{"compound": "rhombohedral Ba6Sc2W3O18", "space_group": "R-3m", "method": "r2SCAN", "energy above hull [meV/atom]": 0.0, "cohesive energy [eV/atom]": 6.43, "density [g/cm³]": 7.14, "formation energy with spin-orbit coupling [eV/atom]": -3.140}
{"compound": "monoclinic BaCu2F8", "space_group": "C2", "method": "r2SCAN", "energy above hull [meV/atom]": 64, "cohesive energy [eV/atom]": 3.86, "density [g/cm³]": 4.20}
{"compound": "orthorhombic LiNbO3", "space_group": "Pnma", "method": "r2SCAN", "energy above hull [meV/atom]": 38, "cohesive energy [eV/atom]": 6.07, "density [g/cm³]": 4.66, "lab value": "LiNbO3 (R3c): density 4.64 g/cm³ (298 K)"}
{"compound": "ZnAlCrS4", "space_group": "Imma", "method": "r2SCAN", "energy above hull [meV/atom]": 0.0, "cohesive energy [eV/atom]": 4.05, "density [g/cm³]": 3.62}
{"compound": "tetragonal K3AgF4", "space_group": "I4/mmm", "method": "r2SCAN", "energy above hull [meV/atom]": 23, "cohesive energy [eV/atom]": 3.59, "density [g/cm³]": 3.54}
{"compound": "monoclinic MnNpBr5", "space_group": "C2/c", "method": "r2SCAN+U+rVV10", "energy above hull [meV/atom]": 138, "density [g/cm³]": 4.58, "formation energy with spin-orbit coupling [eV/atom]": -1.480}
{"compound": "C13H16Br2Zr", "space_group": "P-1", "method": "r2SCAN+rVV10", "energy above hull [meV/atom]": 127, "cohesive energy [eV/atom]": 4.78, "density [g/cm³]": 2.05}
{"compound": "51R-SiC", "space_group": "R3m", "method": "r2SCAN", "remark": "One structure of this formula that might lie lower, SiC (a second form in space group R3m, with 98 atoms in its primitive cell), went uncalculated, so the energy above the hull may be too low", "energy above hull [meV/atom]": 0.0}
{"compound": "Ba2NpRuO6", "space_group": "Fm-3m", "method": "r2SCAN", "energy above hull [meV/atom]": 34, "cohesive energy [eV/atom]": 5.94, "density [g/cm³]": 8.15, "formation energy with spin-orbit coupling [eV/atom]": -2.791}
{"compound": "monoclinic Li4PtHfO6", "space_group": "C2", "method": "r2SCAN", "energy above hull [meV/atom]": 21, "cohesive energy [eV/atom]": 5.18, "density [g/cm³]": 7.20, "formation energy with spin-orbit coupling [eV/atom]": -2.236}
{"compound": "triclinic C22H26O4", "space_group": "P-1", "method": "r2SCAN+rVV10", "energy above hull [meV/atom]": 177, "cohesive energy [eV/atom]": 4.83, "density [g/cm³]": 1.28}
{"compound": "monoclinic Rb3Pm2DyO6", "space_group": "C2/m", "method": "r2SCAN", "remark": "4f levels left out", "energy above hull [meV/atom]": 3, "density [g/cm³]": 6.18}
{"compound": "RbTlBeCl4", "space_group": "P21/m", "method": "r2SCAN+rVV10", "energy above hull [meV/atom]": 11, "cohesive energy [eV/atom]": 3.56, "density [g/cm³]": 3.91, "formation energy with spin-orbit coupling [eV/atom]": -1.771}
{"compound": "orthorhombic Ca3AlN3", "space_group": "Cmce", "method": "r2SCAN", "energy above hull [meV/atom]": 54, "cohesive energy [eV/atom]": 4.61, "density [g/cm³]": 3.16, "lab value": "Ca3AlN3 (monoclinic, P21/c): density 2.993 g/cm³ (single crystal, calculated from X-ray cell)"}
{"compound": "α-Zr2N2S", "method": "r2SCAN", "energy above hull [meV/atom]": 11, "cohesive energy [eV/atom]": 6.75, "density [g/cm³]": 5.52}
{"compound": "NaGaSbH", "space_group": "P3m1", "method": "r2SCAN", "energy above hull [meV/atom]": 15, "cohesive energy [eV/atom]": 2.52, "density [g/cm³]": 4.15, "formation energy with spin-orbit coupling [eV/atom]": -0.321}
{"compound": "rhombohedral Ba3Pb(BO3)3", "space_group": "R-3", "method": "r2SCAN", "energy above hull [meV/atom]": 2, "cohesive energy [eV/atom]": 6.02, "density [g/cm³]": 5.60, "formation energy with spin-orbit coupling [eV/atom]": -2.684}
{"compound": "triclinic C22H24Er2O16", "space_group": "P-1", "method": "r2SCAN+rVV10", "remark": "4f levels left out", "energy above hull [meV/atom]": 113, "density [g/cm³]": 2.41}
{"compound": "CuCoCrO4", "space_group": "P4122", "method": "r2SCAN+U", "energy above hull [meV/atom]": 57, "density [g/cm³]": 5.52}
{"compound": "rhombohedral AgScS2", "space_group": "R-3m", "method": "r2SCAN", "energy above hull [meV/atom]": 29, "cohesive energy [eV/atom]": 4.60, "density [g/cm³]": 4.63}
{"compound": "(H5O2)(BF4)", "space_group": "P21/c", "method": "r2SCAN+rVV10", "energy above hull [meV/atom]": 0.0, "cohesive energy [eV/atom]": 4.17, "density [g/cm³]": 1.96}
{"compound": "Ba6Sb3As", "space_group": "P21/c", "method": "r2SCAN+rVV10", "energy above hull [meV/atom]": 67, "cohesive energy [eV/atom]": 3.73, "density [g/cm³]": 4.60, "formation energy with spin-orbit coupling [eV/atom]": -1.249}
{"compound": "trigonal Fr2NaCrH6", "space_group": "P-3m1", "method": "r2SCAN", "energy above hull [meV/atom]": 0.0, "density [g/cm³]": 4.32, "formation energy with spin-orbit coupling [eV/atom]": -0.263}
{"compound": "tetragonal Rb4SiTe4", "space_group": "P42/nmc", "method": "r2SCAN+rVV10", "energy above hull [meV/atom]": 19, "cohesive energy [eV/atom]": 3.00, "density [g/cm³]": 3.83, "formation energy with spin-orbit coupling [eV/atom]": -0.979}